First-principles data

| Crystal | Symmetry | Theory | Enthalpy of formation [eV per atom] |
|---|---|---|---|
| WB2Se3S | Cm, No. 8 | rev-vdW-DF2 | -0.39 |